{"compound": "LaNi2GeSb", "space_group": "P4/nmm", "method": "r2SCAN", "remark": "metallic, and in good metals electrons carry most of the heat", "longitudinal elastic wave velocity (vl) [km/s]": 4.63, "κ_min [W/m·K]": 0.74}